- Cs2PdI6 (Fm-3m): PBEsol, harmonic ω_max (PBEsol phonons) 201 cm-1, largest imaginary phonon frequency from PBEsol (shown as negative, 0 if none) 0 cm-1, wavenumber of the softest Γ-point optical mode from DFT-PBEsol (negative when imaginary) 28 cm-1, vibrational heat capacity at 298 K from PBEsol harmonic phonon calculations 221.4 J/(mol K), PBEsol cesium phonon band center 48 cm-1, single-axis r.m.s. vibration amplitude of cesium at 298 K calculated with the PBEsol functional 0.192 angstrom